First-principles data

Compound	Space group	System	Theory	Remark	Entropy at 298.15 K [J/(mol K)]	observed
hexagonal rubidium iodide (RbI)	P63/mmc	-	r²SCAN	-	117.84	RbI (cubic, Fm-3m): standard entropy = 118 J/(mol K) (298 K)
hexagonal zinc selenide (ZnSe)	-	pressurized to 1 GPa	PET-OMAD-S (machine-learned potential)	-	72.24	ZnSe (F-43m) at ambient pressure: standard entropy = 72.12 J/(mol K) (298 K, from fit to measured heat capacities, calorimetry)
hexagonal MoAl5	P6322	-	PET-OMAD-S (machine-learned potential)	-	138.00	-
tetragonal Ca2MgNBi	P4/mmm	-	GGA-PBEsol	-	151.25	-
WC-type niobium nitride (NbN)	-	pressurized to 2.5 GPa	GGA-PBEsol	-	27.64	NbN (phase not stated) at ambient pressure: standard entropy = 8.25 cal/(mol K) (298 K)
tetragonal Sr2TiNbO6	I4/m	-	PET-OMAD-S (machine-learned potential)	-	216.4	-
rhombohedral HfSeH2	R3m	-	GGA-PBEsol	-	69.12	-
trigonal InSiCN	P3m1	-	r²SCAN	-	59.92	-
dreyerite (bismuth vanadate) (BiVO4)	-	-	r²SCAN	-	143.10	-
hexagonal ordered Hf0.5Ti0.5B2	P6/mmm	-	PET-OMAD-S (machine-learned potential)	-	36.78	-
trigonal Fe3TiSi2	P-3m1	-	GGA-PBEsol	doubtful: differences from other cells or methods may come from unequal k-meshes, smearings or other settings	113.88	-
hexagonal NaNbS2	P63/mmc	-	PET-OMAD-S (machine-learned potential)	-	100.12	-